Computed values

DFT-r2SCAN gives triclinic SrWN3 (space group P1) a vibrational entropy (50 K) of 9.0 J/(mol K), a vibrational entropy (100 K) of 31.0 J/(mol K), a vibrational entropy (200 K) of 72.0 J/(mol K), a vibrational entropy (298 K) of 106.0 J/(mol K), a vibrational entropy (600 K) of 178.5 J/(mol K) and a vibrational entropy (1000 K) of 238.5 J/(mol K).

r²SCAN+U predicts that CaNiSi2O6 clinopyroxene has a vibrational entropy (50 K) of 5 J/(mol K), a vibrational entropy (100 K) of 29 J/(mol K), a vibrational entropy (200 K) of 93 J/(mol K), a vibrational entropy (298 K) of 152 J/(mol K), a vibrational entropy (600 K) of 289 J/(mol K) and a vibrational entropy (1000 K) of 406 J/(mol K).

DFT-r2SCAN predicts that orthorhombic NaNpO2(CO3) (space group Pmn21) has a vibrational entropy (50 K) of 20.8 J/(mol K), a vibrational entropy (100 K) of 59.2 J/(mol K), a vibrational entropy (200 K) of 127.2 J/(mol K), a vibrational entropy (298 K) of 178.4 J/(mol K), a vibrational entropy (600 K) of 288.8 J/(mol K) and a vibrational entropy (1000 K) of 381.6 J/(mol K).

DFT-r2SCAN predicts that tetragonal ordered Hf0.875Zr0.125O2 (space group I-4m2) has a vibrational entropy (50 K) of 5.4 J/(mol K), a vibrational entropy (100 K) of 17.4 J/(mol K), a vibrational entropy (200 K) of 41.4 J/(mol K), a vibrational entropy (298 K) of 61.8 J/(mol K), a vibrational entropy (600 K) of 106.5 J/(mol K) and a vibrational entropy (1000 K) of 142.8 J/(mol K).

r²SCAN+rVV10 predicts that orthorhombic BaSeS3 (space group Pnma) has a vibrational entropy (50 K) of 25.0 J/(mol K), a vibrational entropy (100 K) of 67.5 J/(mol K), a vibrational entropy (200 K) of 132.5 J/(mol K), a vibrational entropy (298 K) of 177.0 J/(mol K), a vibrational entropy (600 K) of 260.5 J/(mol K) and a vibrational entropy (1000 K) of 323.5 J/(mol K).

DFT-r2SCAN predicts that orthorhombic InAlO3 (space group Pnma) has a vibrational entropy (50 K) of 3.5 J/(mol K), a vibrational entropy (100 K) of 16.0 J/(mol K), a vibrational entropy (200 K) of 48.5 J/(mol K), a vibrational entropy (298 K) of 80.0 J/(mol K), a vibrational entropy (600 K) of 152.5 J/(mol K) and a vibrational entropy (1000 K) of 212.5 J/(mol K).

DFT-r2SCAN predicts that orthorhombic BiCdS2Cl (space group Pnma) has a vibrational entropy (50 K) of 32.5 J/(mol K), a vibrational entropy (100 K) of 77.5 J/(mol K), a vibrational entropy (200 K) of 146.0 J/(mol K), a vibrational entropy (298 K) of 192.0 J/(mol K), a vibrational entropy (600 K) of 276.5 J/(mol K) and a vibrational entropy (1000 K) of 339.5 J/(mol K).

DFT-r2SCAN predicts that Ca3Y3AgS8 (space group R-3m) has a vibrational entropy (50 K) of 72 J/(mol K), a vibrational entropy (100 K) of 180 J/(mol K), a vibrational entropy (200 K) of 372 J/(mol K), a vibrational entropy (298 K) of 506 J/(mol K), a vibrational entropy (600 K) of 758 J/(mol K) and a vibrational entropy (1000 K) of 946 J/(mol K).